Crystal, Symmetry, Functional, Entropy at 298.15 K [J/(mol K)], measured
BaO, P63/mmc, DFT-PBEsol, 69.40, BaO (Fm-3m): standard entropy = 70.42 J/(mol K) (298 K)
VCr2, I4/mmm, DFT-PBEsol, 65.76, -
B2CTe, I-42d, DFT-PBEsol, 53.24, -
B4P2AsSb, P-4m2, PET-OMAD-S (machine-learned potential), 118.40, -